crystal	space group	theory	bulk modulus [GPa]
hexagonal Ti6AlSi	#187	r²SCAN	130
triclinic Ca2V2O7	#2	r²SCAN	76